Calculated properties

* intermetallic Pd<sub>2</sub>AgBi [Fm-3m, #225]: G₀W₀@HSE06 with spin-orbit coupling energy margin of the topological classification (G0W0) 0.97 eV
* Hg4PoTe3 [P-43m], start: HSE06: G₀W₀@HSE06 with spin-orbit coupling energy margin of the topological classification (G0W0) 1.01 eV, signed inversion gap at the G0W0 level (negative when bands are inverted) -1.01 eV, persistent inversion energy in the single-shot GW approximation -1.01 eV